Computed values

r2SCAN+rVV10 gives NaLiCeCl6 (P-31c) a closest Li–Cl contact distance of 2.56 Å, a closest Ce–Cl contact distance of 2.63 Å and a closest Na–Cl contact distance of 2.79 Å.
the study of a defect (r2SCAN, against HSE06's band edges) gives Tl on the Hg site in ordered Hg0.25Zn0.75O (Pmn21) a formation energy of the defect with the Fermi level at mid-gap, under growth conditions that favour it of -0.95 eV and a defect formation energy at mid-gap on the lowest-energy site under the most favorable growth conditions of -0.95 eV.